Q: What does r²SCAN give for Hf5BN4 (I4/m)?
A: The ρλ figure of merit along the worst transport axis is 14.0 ×10⁻¹⁶ Ω m².

Task: estimate the AK13 result for ordered Hf0.5Zr0.5O3 (Pm).
Answer: theoretical direct band gap 4.453 eV

Task: estimate the r²SCAN result for AlHf4N4 (I4/m) (at a pressure of 4 GPa).
Answer: lowest zone-center optical phonon frequency (negative if imaginary) 114.9 cm-1

Q: What does r²SCAN give for non-crystalline Al–Si–Hf–Zr–O–N (15.7 at.% Al, 12.5 at.% Si, 8.5 at.% Hf, 3.6 at.% Zr, 33.4 at.% O and 26.3 at.% N) (remark: a learned potential made the glass)?
A: The static dielectric constant is 11.6.

Task: estimate the r2SCAN+rVV10 result for C2H12F6N2O6P2U2 (P-1).
Answer: Vzz at the N nucleus 1.97 ×10²¹ V/m², EFG asymmetry parameter η at the N site 0.20, abs(CQ) for N 0.975 MHz, highest N NQR frequency 0.781 MHz, Vzz at the C nucleus 3.89 ×10²¹ V/m² and EFG asymmetry parameter η at the C site 0.40

Task: estimate the r2SCAN with HSE06 band edges result for a C-on-O substitution in Li4WO5 (P-1) (2i site, fractional coordinates 0.37, 0.18, 0.96, growth regime where this defect forms most readily) (remark: further charges may be stable).
Answer: defect formation energy ΔHD,q (q = +4, EF = EV) -6.70 eV, defect formation energy ΔHD,q (q = +3, EF = EV) -3.51 eV, defect formation energy ΔHD,q (q = +2, EF = EV) -1.47 eV, defect formation energy ΔHD,q (q = +1, EF = EV) 1.91 eV, defect formation energy ΔHD,q (q = 0, EF = EV) 5.26 eV and defect formation energy ΔHD,q (q = -1, EF = EV) 7.45 eV

Task: estimate the LDA result for V5Al2C3 (R-3m).
Answer: spin-fluctuation repulsion μs 0.22

Task: estimate the r2SCAN+U+rVV10 result for TlSrCrCl6 (P-31c).
Answer: average Bader charge of Tl 0.79 e, average Bader charge of Sr 1.64 e, average Bader charge of Cr 1.67 e and average Bader charge of Cl -0.68 e